Calculated properties

Al7CCl12 in R-3 by DFT (PBE) -> conventional cell volume (hexagonal axes, Z = 3) 1325 Å³
Ga$_2$Al$_2$Sb$_3$As in #160 by PET-OMAD-S (machine-learned potential) -> conventional cell volume (hexagonal axes) 656.9 Å³, number of atoms in the cell 24
YZnGa in P63mc by DFT (PBEsol) -> conventional cell volume (Z = 2) 116.2 Å³
Cu$_2$O(SO$_4$) in #70 by r2SCAN+U -> conventional cell volume (Z = 8) 709.8 Å³, volume per atom 11.09 Å³
Sr$_2$CoPdO$_6$ in #2 by r2SCAN+U -> conventional cell volume 247.0 Å³, number of formula units Z 2
ScTiCo$_2$ in #225 by DFT (PBEsol) -> conventional cell volume 217.6 Å³, number of atoms in the cell 16, volume per atom 13.60 Å³
TbPdIn in #189 by r2SCAN+rVV10 -> conventional cell volume 193.0 Å³, number of atoms in the cell 9
Cd3S2Te in I-4m2 by DFT (PBE) -> conventional cell volume 349.8 Å³, number of formula units Z 2
CdCl2-type NiCl$_2$ by r2SCAN+rVV10 -> conventional cell volume (hexagonal axes) 192.4 Å³, number of atoms in the cell 9, volume per atom 21.38 Å³
La$_2$NiGa in #123 by DFT (PBEsol) -> conventional cell volume 93.06 Å³, number of formula units Z 1
Cr$_2$UO$_6$ in #162 by r2SCAN+U -> conventional cell volume (9 atoms) 100.4 Å³, volume per atom 11.15 Å³
La$_2$CH$_2$ in #119 by DFT (PBEsol) -> conventional cell volume (Z = 2) 251.6 Å³
K2CdPbO4 in P2/m by DFT (LDA) -> conventional cell volume (Z = 1) 116.6 Å³
α-Fe$_2$SiO$_4$ by MS2 -> conventional cell volume 263.2 Å³, number of formula units Z 4, volume per atom 9.400 Å³
AgSb$_2$S$_3$Br in #11 by r2SCAN+rVV10 -> conventional cell volume (Z = 2) 344.5 Å³, volume per atom 24.61 Å³
Zn$_{16}$Ga$_8$AsO$_{16}$N$_7$ in #6 by B3LYP -> conventional cell volume 600.5 Å³, number of atoms in the cell 48